{"formula": "MnPtO4", "sg": "C2/m", "xc": "rev-vdW-DF2", "unit cell volume [Å³]": 135.2, "number of formula units Z": 2}
{"formula": "HfC", "sg": "P3m1", "xc": "rVV10", "cell volume (Z = 3) [Å³]": 88.29}
{"formula": "Zr2In", "sg": "P6_3/mmc", "xc": "optB88-vdW", "cell volume V [Å³]": 134.6, "number of formula units Z": 2}
{"formula": "NiAl4", "sg": "R-3m", "xc": "DFT-PBEsol", "cell volume V (hexagonal axes) [Å³]": 218.9, "number of formula units Z": 3}
{"formula": "In5Si2", "sg": "R-3m", "xc": "DFT-r2SCAN", "cell volume V (hexagonal axes) [Å³]": 547.7, "number of atoms in the cell": 21}
{"formula": "ordered Ta0.5Nb0.5SSe", "sg": "P3m1", "xc": "r2SCAN+D3(BJ)", "unit cell volume (6 atoms) [Å³]": 125.2}
{"formula": "BaIn4Te7", "sg": "Pmn2_1", "xc": "DFT-HSE06", "unit cell volume (Z = 2) [Å³]": 948.2, "volume per atom [Å³]": 39.51}
{"formula": "Tl2ZrW3O12", "sg": "C2", "xc": "DFT-r2SCAN", "unit-cell volume (36 atoms) [Å³]": 577.8}
{"formula": "Ba2Pb4HfO8", "sg": "I4/mmm", "xc": "SG4", "cell volume V (30 atoms) [Å³]": 555.3}
{"formula": "NbIrSi", "sg": "F-43m", "xc": "optB88-vdW", "volume of the unit cell [Å³]": 211.7, "number of formula units Z": 4}
{"formula": "CdPt5P", "sg": "P4/mmm", "xc": "TM", "unit-cell volume (7 atoms) [Å³]": 108.3}
{"formula": "KCa(CO3)F", "sg": "P-6m2", "xc": "DFT-r2SCAN", "unit cell volume (Z = 1) [Å³]": 99.61}
{"formula": "B3P2Sb", "sg": "P-4m2", "xc": "r2SCAN+SOC", "unit cell volume [Å³]": 163.7, "number of atoms in the cell": 12}
{"formula": "Mg2GeSiN4", "sg": "Pc", "xc": "r2SCAN+rVV10", "unit-cell volume [Å³]": 177.6, "number of formula units Z": 2}
{"formula": "TaNb3Se2", "sg": "C2/m", "xc": "DFT-r2SCAN", "unit cell volume [Å³]": 449.3, "number of formula units Z": 4}
{"formula": "Al2SiSe", "sg": "I-42d", "xc": "r2SCAN+D3(BJ)", "unit cell volume (Z = 4) [Å³]": 370.0}